Formula  Symmetry  Functional  Remark  Result
Sc2CdGa  Immm  DFT-HSE06  -  cell volume V 162.7 Å³; number of formula units Z 2
orthorhombic CaZn  Pnma  HISS  -  volume of the conventional unit cell (8 atoms) 221.8 Å³
rhombohedral In₅P₃Sb₂  R3m  optB88-vdW  -  conventional cell volume (hexagonal axes) 920.1 Å³; number of formula units Z 3; volume per atom 30.67 Å³
tetragonal InLa₂Ni₄Si₃  P4̄m2  CHGNet 0.3.0 (machine-learned potential)  -  volume of the conventional unit cell 172.4 Å³; number of formula units Z 1
trigonal HfSe₆SnZr  P3m1  MACE-MPA-0 (machine-learned potential)  doubtful: it relaxed to a cell whose proportions differ from the given one's by over 8%  unit cell volume 230.4 Å³; number of formula units Z 1
trigonal SiC (silicon carbide)  P3m1  optB88-vdW  -  unit-cell volume (Z = 3) 67.44 Å³
tetragonal Ca₅In₄Sn  P4/mmm  DFT-PBEsol  -  cell volume V 273.3 Å³; number of formula units Z 1; volume per atom 27.33 Å³
orthorhombic AgCu₅Ni₂  Pmm2  DFT-r2SCAN  -  unit-cell volume (8 atoms) 95.11 Å³
orthorhombic Ag₂BrI₃Pt  Amm2  DFT (LDA)  -  unit cell volume (Z = 2) 394.6 Å³
orthorhombic Mg₅O₆Zn  Cmmm  MACE-MPA-0 (machine-learned potential)  -  volume of the conventional unit cell 233.6 Å³; number of formula units Z 2; volume per atom 9.733 Å³
tetragonal CoNi₄  I4/m  PET-OMat-S (machine-learned potential)  -  cell volume (10 atoms) 107.7 Å³
monoclinic Co₃FePd₂  P2/m  HISS  doubtful: the cell isn't fully relaxed  cell volume V (Z = 1) 82.51 Å³